First-principles data

According to r²SCAN with HSE06 band edges, a Be_B center in heidornite (Na2Ca3B5O8(SO4)2(OH)2Cl) (4e Wyckoff site, (x, y, z) = (0, 0.81, 0.25)) (remark: further charges may be stable) has a no. of unpaired electrons for defect charge 0 of 1 and a no. of unpaired electrons for defect charge -1 of 0.00.

At the r²SCAN with HSE06 band edges level, a V_Hf center in HfZr3O8 [I-42m] shows a no. of unpaired electrons for defect charge +4 of 0.00, a no. of unpaired electrons for defect charge +2 of 0.00, a no. of unpaired electrons for defect charge +1 of 1, a no. of unpaired electrons for defect charge -1 of 1 and a no. of unpaired electrons for defect charge -2 of 0.00.

At the r²SCAN with HSE06 band edges level, a V_Se center in BaCuSeF [P4/nmm] shows a no. of unpaired electrons for defect charge +2 of 0.00, a no. of unpaired electrons for defect charge 0 of 0.00, a no. of unpaired electrons for defect charge -1 of 1 and a no. of unpaired electrons for defect charge -2 of 0.00.

According to r²SCAN with HSE06 band edges, a Mg_Ga center in LiGaSi2O6 clinopyroxene [C2/c] (remark: further charges may be stable; The perfect crystal gains by a distortion that a defect or a carrier set off in another calculation, so it is probably unstable at 0 K, and these numbers are for the undistorted form) has a no. of unpaired electrons for defect charge 0 of 1 and a no. of unpaired electrons for defect charge -1 of 0.00.

At the r²SCAN with HSE06 band edges level, a H_i center in Ba2HfTiO6 [P4mm] (remark: further charges may be stable) shows a no. of unpaired electrons for defect charge +1 of 0.00 and a no. of unpaired electrons for defect charge 0 of 1.

According to r²SCAN with HSE06 band edges, Cl on O's site in NbO(AsO4) [P4/n] (site 2c at 0.25 0.25 0.73) (remark: further charges may be stable) has a no. of unpaired electrons for defect charge +1 of 0.00 and a no. of unpaired electrons for defect charge 0 of 1.

At the r²SCAN with HSE06 band edges level, a N_O center in Mg2SiO4 [Cmc2_1] (crystallographic site 4a located at 0, 0.01, 0.25) (remark: further charges may be stable) shows a no. of unpaired electrons for defect charge 0 of 1 and a no. of unpaired electrons for defect charge -1 of 0.00.

According to r²SCAN with HSE06 band edges, a N_O center in Ti3Sn7O20 [Cmmm] (Wyckoff site 4h, x = 0.19, y = 0, z = 0.5) has a no. of unpaired electrons for defect charge 0 of 1 and a no. of unpaired electrons for defect charge -1 of 0.00.